DFT results

SrBiS2F in No. 129, vacancy on the Sr sublattice, optimal growth conditions for forming the defect by r²SCAN+rVV10 with HSE06 band edges (remark: further charges may be stable; By its imaginary polar vibration the perfect crystal would distort at 0 K, and these numbers are for the undistorted form) => formation energy with Fermi level in mid gap 3.13 eV
LaAlTe2 in No. 6, uniaxial strain ε = -3.6% along [001] by HSE06 => volume 28.7 Å³ per atom
Gd2SnI2 in No. 166 by r²SCAN+rVV10 => exfoliation energy 13.3 meV/Å², exfoliation energy without the dispersion term 1.9 meV/Å²
La3IrIn in No. 65 by r²SCAN => resistivity times mean free path along worst axis 55.6 ×10⁻¹⁶ Ω m²
ordered CoAs0.5P0.5 in No. 31 by HSE06 => sizes of the largest moments within atomic spheres (Co) 1.18 μB
Y6Zn2S in No. 14 by r²SCAN => mean Bader charge (Y) 1.10 e, mean Bader charge (Zn) -2.42 e, mean Bader charge (S) -1.78 e
CoTeCl in P21/m by rev-vdW-DF2 => bulk modulus 36 GPa
K5LiO2Po in P4/mmm by r²SCAN => density 2.780 g/cm³, mean distance to the nearest neighbour 2.513 Å, lattice constant a 5.343 Å, lattice constant c 9.279 Å, mean distance from the Li site to its 2 nearest neighbours 1.771 Å
La3B2 in No. 148 by r²SCAN => volume 24.4 Å³ per atom
ZnSnSbP in No. 24, (011) facet by r²SCAN+rVV10 => surface energy 0.75 J/m²
Ca3PtIn5 in No. 189 by r²SCAN => plasma frequency 3.90 eV, rms Fermi velocity 6.35 ×10⁵ m/s, resistivity times mean free path 21.6 ×10⁻¹⁶ Ω m², lowest plasma frequency 2.86 eV, highest plasma frequency 5.42 eV, resistivity times mean free path along best axis 11.6 ×10⁻¹⁶ Ω m²
BaSrLaWO6 in No. 2 by r²SCAN+U shifted to the HSE06 gap => refractive index at long wavelengths 2.19, electronic permittivity 4.79, refractive index at 589 nm 2.02, birefringence at long wavelengths 0.050, birefringence at 589 nm 0.152, onset of direct absorption at 1 per μm 1.60 eV
HoCo4B in No. 191 by r²SCAN => site moments without 4f moments (B) -0.08 μB
Y2GaSi3 in No. 44 by r²SCAN => states at the Fermi level 0.34 per eV per atom
ordered Hf0.5Ti0.5O2 in No. 2, electrons by r²SCAN + SOC (remark: The electrons are so heavy that they may hop rather than move in bands, which the calculation assumes) => Seebeck coefficient at 900 K (doping 1e+18 per cm³) -880 μV/K, Seebeck coefficient at 900 K (doping 1e+19 per cm³) -681 μV/K, Seebeck coefficient at 900 K (doping 1e+20 per cm³) -483 μV/K, Seebeck coefficient at 900 K (doping 1e+21 per cm³) -285 μV/K
BaMoF7 in P21/m by HSE06 => sizes of the largest moments within atomic spheres (Mo) 0.55 μB
Ca2O2Br2Cl in No. 8 by r²SCAN+rVV10 => volume 22.2 Å³ per atom
Ca(001)/MoC(10−11) (tungsten carbide structure) interface by r²SCAN+rVV10 => work of separation 2.32 J/m², work of adhesion (at most twice the metal's surface energy) 1.10 J/m², contact angle 0 degrees, spacing 2.22 Å
manganese iron cyclotetraphosphate (MnFeP4O12) in No. 15 by r²SCAN+U => mean Bader charge (Mn) 1.65 e, mean Bader charge (Fe) 1.58 e, mean Bader charge (P) 3.89 e, mean Bader charge (O) -1.56 e
LaPdGa3Ge in No. 107 by r²SCAN => states at the Fermi level per eV per atom of its element (La 5d) 0.38, states at the Fermi level per eV per atom of its element (La 4f) 0.13, states at the Fermi level per eV per atom of its element (Pd 4d) 0.16, states at the Fermi level per eV per atom of its element (Ga 4s) 0.081, states at the Fermi level per eV per atom of its element (Ga 4p) 0.26, states at the Fermi level per eV per atom of its element (Ge 4s) 0.040
CuMg2AlSe4 in No. 121, Cu-on-Mg antisite by r²SCAN with HSE06 band edges (remark: further charges may be stable) => zero phonon line (electron capture at charge 0) 1.56 eV, relaxation energy (electron capture at charge 0) 0.13 eV, emission peak if radiative (electron capture at charge 0) 1.43 eV, emission width at 300 K (electron capture at charge 0) 0.19 eV
Sc3Mo4 in No. 139 by r²SCAN => plasma frequency 3.98 eV, rms Fermi velocity 3.76 ×10⁵ m/s, resistivity times mean free path 12.5 ×10⁻¹⁶ Ω m², lowest plasma frequency 2.10 eV, highest plasma frequency 4.65 eV, resistivity times mean free path along best axis 9.33 ×10⁻¹⁶ Ω m²
Al(SeH)Se in No. 6 by r²SCAN+rVV10 shifted to the HSE06 gap => refractive index at long wavelengths 2.21, electronic permittivity 4.89, refractive index at 589 nm 2.30, birefringence at long wavelengths 0.069, birefringence at 589 nm 0.088, Abbe number 19
Ti4Sn2CN in P-3m1, 119Sn Mössbauer spectrum by r²SCAN => isomer shift against CaSnO3 or SnO2 (Sn) 2.02 mm/s, quadrupole splitting (Sn) 2.37 mm/s, field gradient Vzz (Sn) -28.6 ×10²¹ V/m², field gradient's asymmetry (Sn) 0.00